First-principles data

The (10-11) surface plane of Y6ZrO12 [R-3] (outermost layer O, subsurface O and Y) was studied in r2SCAN meta-GGA, where its sphere-integrated magnetic moment of the topmost oxygen atoms equals 0.82 μB.
Within r2SCAN meta-GGA, the (001) surface plane of UPtGa5 [P4/mmm] (outermost layer half a layer of Pt, subsurface 2 Ga) is found to have a sphere-integrated magnetic moment of the topmost uranium atoms of 2.17 μB.
The (10-1) surface plane of C6H6CuN8O4 [P21/c] (outermost layer OH, subsurface N) was studied in r2SCAN+rVV10, where its sphere-integrated magnetic moment of the topmost copper atoms equals 0.65 μB.
Within r2SCAN+U, the (01-12) surface plane of PbNiF6 [R-3] (outermost layer F, subsurface 2 F) is found to have a sphere-integrated magnetic moment of the topmost nickel atoms of 1.72 μB.
Within r2SCAN meta-GGA, the (110) surface plane of GdIn3 [Pm-3m] (outermost layer half a layer of In, subsurface GdIn) is found to have a sphere-integrated magnetic moment of the topmost gadolinium atoms of 7.21 μB.
Within r2SCAN meta-GGA, the (100) surface plane of Heusler Pd2MnAl [Fm-3m] (outermost layer half a layer of MnAl, subsurface 2 Pd) is found to have a sphere-integrated magnetic moment of the topmost manganese atoms of 4.33 μB.
The (001) surface of TbCo2In [Pmma] (ending in In over Tb) was studied in r2SCAN meta-GGA (remark: 4f moments left out), where its sphere-integrated magnetic moment of the topmost cobalt atoms equals 1.78 μB.
Within r2SCAN meta-GGA, the (10-10) surface plane of hexagonal perovskite Ba3CaRu2O9 (outermost layer half a layer of Ba2Ca2, subsurface O) is found to have a sphere-integrated magnetic moment of the topmost ruthenium atoms of 1.42 μB.
Within r2SCAN+U, the (110) surface of Sr2CrNbO6 [Fm-3m] (ending in half a plane of O over Sr2CrNbO2) is found to have a sphere-integrated magnetic moment of the topmost chromium atoms of 2.18 μB.
Within r2SCAN+U, the (010) surface of Ca2ScWO6 [P21/c] (ending in O over O and Ca) is found to have a sphere-integrated magnetic moment of the topmost tungsten atoms of 0.31 μB.
The (010) surface plane of Cs4MnAs2S8 [P-1] (outermost layer Cs, subsurface S) was studied in r2SCAN+rVV10, where its sphere-integrated magnetic moment of the topmost manganese atoms equals 2.85 μB.
The (101) surface plane of NpPd2Si2 [I4/mmm] (outermost layer half a layer of Np, subsurface Pd) was studied in r2SCAN meta-GGA, where its sphere-integrated magnetic moment of the topmost neptunium atoms equals 3.86 μB.
Within r2SCAN meta-GGA, the (01-12) surface plane of GaRuF6 [R-3] (outermost layer F, subsurface 2 F) is found to have a sphere-integrated magnetic moment of the topmost ruthenium atoms of 0.58 μB.
Within r2SCAN meta-GGA, the (010) surface plane of Sr2Fe3O3Se2 [Pbam] (outermost layer Se, subsurface Sr) is found to have a sphere-integrated magnetic moment of the topmost iron atoms of 3.14 μB.
Within r2SCAN meta-GGA, the (0001) surface of MnNb3Se6 [P6322] (ending in half a plane of Mn over 3 Se) is found to have a sphere-integrated magnetic moment of the topmost manganese atoms of 4.08 μB.
The (0001) surface plane of Hf6FeGa2 [P-62m] (outermost layer half a layer of Hf3Fe, subsurface Hf3Ga2) was studied in r2SCAN meta-GGA, where its sphere-integrated magnetic moment of the topmost iron atoms equals 2.34 μB.